Simulation summary

crystal; symmetry; method; electron density of states mass [m_e]; effective density of conduction states at 300 K [per cm³]; distance to the next conduction band of its spin [eV]; hole mass [m_e]; hole density of states mass [m_e]; effective density of valence states at 300 K [per cm³]
Li4TcO4; #2; DFT-r2SCAN; 15; 1.5e+21; 0.01; 49; 17; 1.8e+21